First-principles data

With DFT (r2SCAN), we obtain for Hf3Ti3CoAs2 [P-62m, No. 189] a cell volume per atom of 16.9 Å3/atom.
With r²SCAN+rVV10, we obtain for NaPaCl5 [C2/c, No. 15] a me* (DOS) of 21 m0, a conduction-band effective DOS at 300 K of 2.4e+21 cm^-3, an energy of the next same-spin conduction band above the lowest conduction band of 0.16 eV, a density of states effective mass of holes of 31 m0, a valence-band effective DOS at 300 K of 4.4e+21 cm^-3 and an E(VB) − E(VB−1) in the spin channel of the valence-band maximum of 2.84 eV.